Computed values

Compound; Space group; Theory; Result
CuNiPt; P4/nmm; r²SCAN; "energy above the hull (EAH) 44 meV per atom; atomization energy per atom 4.83 eV atom⁻¹; DOS(E_F) 0.55 per eV per atom; γ_bare 3.90 mJ/(mol K²); theoretical density 14.01 g/cm³; formation energy with SOC -0.084 eV atom⁻¹"
GaPaTe; I4/mmm; r²SCAN+rVV10; "energy above the hull (EAH) 42 meV per atom; atomization energy per atom 4.83 eV atom⁻¹; DOS(E_F) 0.76 per eV per atom; γ_bare 5.37 mJ/(mol K²); theoretical density 9.59 g/cm³; formation energy with SOC -0.722 eV atom⁻¹"
Ag2InZr; P4mm; r²SCAN; "energy above the hull (EAH) 99 meV per atom; atomization energy per atom 3.58 eV atom⁻¹; DOS(E_F) 0.58 per eV per atom; γ_bare 5.48 mJ/(mol K²); theoretical density 8.90 g/cm³"
Ag3Ca6N; P21/c; r²SCAN; "energy above the hull (EAH) 68 meV per atom; atomization energy per atom 2.99 eV atom⁻¹; DOS(E_F) 0.46 per eV per atom; γ_bare 10.8 mJ/(mol K²); theoretical density 3.56 g/cm³"
HfNi5; F-43m; r²SCAN; "energy above the hull (EAH) 19 meV per atom; atomization energy per atom 5.25 eV atom⁻¹; DOS(E_F) 0.71 per eV per atom; γ_bare 10.08 mJ/(mol K²); theoretical density 10.82 g/cm³; formation energy with SOC -0.316 eV atom⁻¹"
CaLaSn4; Cmcm; r²SCAN; "energy above the hull (EAH) 81 meV per atom; atomization energy per atom 3.73 eV atom⁻¹; DOS(E_F) 0.51 per eV per atom; γ_bare 7.20 mJ/(mol K²); theoretical density 6.14 g/cm³; formation energy with SOC -0.557 eV atom⁻¹"
Ni3S4V; P-43m; r²SCAN; "energy above the hull (EAH) 5 meV per atom; atomization energy per atom 4.51 eV atom⁻¹; DOS(E_F) 0.30 per eV per atom; γ_bare 5.68 mJ/(mol K²); theoretical density 4.10 g/cm³"
Co4Sc3Si4; Immm; r²SCAN; "energy above the hull (EAH) 62 meV per atom; atomization energy per atom 5.21 eV atom⁻¹; DOS(E_F) 0.46 per eV per atom; γ_bare 12.0 mJ/(mol K²); theoretical density 5.14 g/cm³"
IrNiRu; Imm2; r²SCAN; "energy above the hull (EAH) 28 meV per atom; atomization energy per atom 6.03 eV atom⁻¹; DOS(E_F) 0.86 per eV per atom; γ_bare 6.12 mJ/(mol K²); theoretical density 15.25 g/cm³; formation energy with SOC -0.015 eV atom⁻¹"
Ag2Ba8P; C2/m; r²SCAN; "energy above the hull (EAH) 26 meV per atom; atomization energy per atom 2.66 eV atom⁻¹; DOS(E_F) 0.70 per eV per atom; γ_bare 18.0 mJ/(mol K²); theoretical density 3.91 g/cm³"
Ag8Pd; I4/mmm; r²SCAN; "energy above the hull (EAH) 2 meV per atom; atomization energy per atom 3.04 eV atom⁻¹; DOS(E_F) 0.24 per eV per atom; γ_bare 5.13 mJ/(mol K²); theoretical density 10.54 g/cm³"
PSZr; Immm; r²SCAN; "energy above the hull (EAH) 0.0 meV per atom; atomization energy per atom 5.48 eV atom⁻¹; DOS(E_F) 0.17 per eV per atom; γ_bare 1.20 mJ/(mol K²); theoretical density 4.70 g/cm³"